Crystal, Symmetry, Method, Result
trigonal InGa₂PSb₂, P3m1, PET-MAD-S 1.6 (machine-learned potential), volume of the unit cell 166.4 Å³; number of formula units Z 1; volume per atom 27.73 Å³
bcc sodium, -, r²SCAN0, volume of the unit cell (2 atoms) 75.92 Å³; volume per atom 37.96 Å³
LuScTl2Se4, P2/m, PET-OMat-S (machine-learned potential), volume of the unit cell (8 atoms) 220.3 Å³
tetragonal Zr₄NS, I4₁md, MACE-MPA-0 (machine-learned potential), volume of the unit cell (Z = 4) 445.8 Å³; volume per atom 18.57 Å³
monoclinic CdNiF₄, P2₁/c, r²SCAN+U, volume of the unit cell 155.0 Å³; number of formula units Z 2; volume per atom 12.92 Å³
orthorhombic MgHN, Ama2, r²SCAN+rVV10, volume of the unit cell 113.8 Å³; number of atoms in the cell 12
AuH4WNS4, I-4, HSE06+D3(BJ), volume of the unit cell 342.9 Å³; number of formula units Z 2
trigonal InAl₂As₃, P3m1, BLYP, volume of the unit cell 161.8 Å³; number of atoms in the cell 6